With r2SCAN+rVV10, we obtain for amorphous Al32.8Y7.2O60 (remark: a learned potential made the glass) a Cahill-Pohl minimum thermal conductivity at 300 K of 1.3 W/(m K), a Cahill-Pohl minimum thermal conductivity at high temperature of 1.6 W/(m K), a longitudinal speed of sound of 7.13 km/s and a transverse speed of sound of 3.88 km/s.

Calculations on the V(110)/single-layer HfS2 junction with r2SCAN+rVV10 (remark: the sheet didn't stay whole) yield a unrelaxed work of separation of 2.96 J/m², a spacing of 1.76 Å, a work function of the contact of 4.96 eV and a change of vacuum level on adding the sheet of 0.100 eV.

With PET-OMat-S (machine-learned potential), we obtain for Hf3Pb (space group Pm-3m) a shear modulus (Hill average) of 24.72 GPa, a Young's modulus (Hill average) of 68.16 GPa, an elastic constant C11 of 101.1 GPa, an elastic constant C12 of 89.69 GPa, an elastic constant C44 of 57.82 GPa and a Poisson's ratio (Hill average) of 0.379.

Calculations on Sr8Mn3RuO16 (space group I4/mmm, no. 139) with r2SCAN+U yield a magnetic moment of 0.00 μB per atom.

With r2SCAN meta-GGA, we obtain for Sc3ZrN4 (space group Pm-3m, no. 221) a spin polarisation of the current, negative for the minority spin of 0.00 %, a lowest plasma frequency of any direction of 4.94 eV, a highest plasma frequency of any direction of 4.94 eV, a resistivity times mean free path of 18.2 10⁻¹⁶ Ω m², a resistivity times mean free path, along the best axis of 18.2 10⁻¹⁶ Ω m² and a resistivity times mean free path, along the worst axis of 18.2 10⁻¹⁶ Ω m².

With r2SCAN meta-GGA, we obtain for NbFeSi2 (space group Pbam) a magnetic moment of 0.00 μB per atom.

With r2SCAN meta-GGA, we obtain for BiSc3S6 (space group P2_1/m, no. 11) (at T = 600 K) a median free path (heat carriers) of 2.2 nm, a median speed (heat carriers) of 1.8 km/s and a median lifetime (heat carriers) of 1.1 ps.

Calculations on Th2NiZnGe2 (space group Pmm2, no. 25) with r2SCAN meta-GGA yield a bulk modulus of 113 GPa.

Calculations on Y6Te5S (space group C2/m, no. 12) with r2SCAN+rVV10 yield an absorption of a small sphere in water (400 to 700 nm) of 21 μm²/μm³ and an absorption of a small sphere in water (700 to 1350 nm) of 7.6 μm²/μm³.

Calculations on W2CGe (space group R3m, no. 160) with DFT-LDA yield a density of states within about 0.2 eV of the Fermi level of 0.523 states/eV per atom and a mean Fermi velocity of 5.170 10⁵ m/s.

Calculations on InGa3O6 (space group Cm, no. 8) with r2SCAN meta-GGA yield a vibrational free energy (50 K) of 68 meV/atom, a vibrational free energy (100 K) of 67 meV/atom, a vibrational free energy (200 K) of 57 meV/atom, a vibrational free energy (298 K) of 41 meV/atom, a vibrational free energy (600 K) of -45 meV/atom and a vibrational free energy (1000 K) of -214 meV/atom.

With r2SCAN meta-GGA, we obtain for Zr2NbIr9 (space group P4/mmm) a colour CIELAB (L*) of 78, a colour CIELAB (a*) of -2, a colour CIELAB (b*) of -6 and a colour CIELAB (C*) of 6.

With r2SCAN + SOC, we obtain for LiCa2C3H (space group P4/mbm, no. 127) a undoped conductivity over relaxation time (a, 900 K) of 0.00060 ×10¹⁸ per Ω m s and a undoped conductivity over relaxation time (c, 900 K) of 0.00024 ×10¹⁸ per Ω m s.

Calculations on BiGeTe3 (space group P-31m) with HSE06 hybrid DFT yield a calculated least direct gap of 0.50 eV and a calculated band gap with spin-orbit coupling of 0.14 eV.

Calculations on NbV3Te8 (space group Cm, no. 8) with r2SCAN+rVV10 yield a nearest neighbours (V–Te) of 2.67 Å and a nearest neighbours (Nb–Te) of 2.74 Å.

With r2SCAN+U, we obtain for MgNiFe4O8 (space group C2/m) a bulk over shear modulus of 2.41, a longitudinal sound speed of 7.76 km/s, a transverse sound speed of 4.01 km/s, a mean sound speed of 4.49 km/s, a Debye temperature of 611 K and a minimum lattice thermal conductivity of 1.8 W/(m K).

With r2SCAN meta-GGA, we obtain for LaIrCd (space group Cmcm, no. 63) a colour CIELAB (L*) of 78, a colour CIELAB (a*) of 1, a colour CIELAB (b*) of -2 and a colour CIELAB (C*) of 2.

With r2SCAN meta-GGA, we obtain for La2IrAl8 (space group P4/mmm, no. 123) a mean Bader basin volume (La) of 21.9 Å³, a mean Bader basin volume (Ir) of 41.9 Å³ and a mean Bader basin volume (Al) of 17.1 Å³.

With r2SCAN+rVV10, we obtain for ZrNbSe4 (space group P2/m) a quadrupole coupling size (Nb) of 47.0 MHz and a highest NQR line (Nb) of 7.76 MHz.

Calculations on Nb3Se2 (space group I4/mmm, no. 139) with PBEsol+DMFT yield a largest lasting moment of a d shell in the paramagnet of 0.067 μB, a largest instantaneous moment of a d shell of 1.717 μB and a mass enhancement of the quasiparticles of 1.096.

With r2SCAN meta-GGA, we obtain for Dy2Fe12Al5 (space group R3m, no. 160) a density of 6.86 g/cm³, an energy above competing phases of 62 meV/atom and a states at Fermi level of 0.64 per eV per atom.

With r2SCAN+rVV10, we obtain for BaSbI (space group Cmcm, no. 63) a field gradient Vzz (Ba) of 1.39 ×10²¹ V/m², a field gradient's asymmetry (Ba) of 0.05, a quadrupole coupling size (Ba) of 7.94 MHz, a highest NQR line (Ba) of 3.97 MHz and a field gradient Vzz (Sb) of -53.9 ×10²¹ V/m².

With r2SCAN meta-GGA, we obtain for Sr3NiC4 (space group C2/m, no. 12) a colour CIELAB (L*) of 58, a colour CIELAB (a*) of 5, a colour CIELAB (b*) of -5 and a colour CIELAB (C*) of 7.

With r2SCAN meta-GGA, we obtain for Mn3CuPo4 (space group P-42m, no. 111) a magnetisation μ0M in r2SCAN of 0.19 T.